Within PET-OMAD-S (machine-learned potential), Zn$_{8}$InGa$_{3}$Mg$_{4}$ (P-1) is found to have a volume of the conventional unit cell of 271.3 Å³ and a number of atoms in the cell of 16.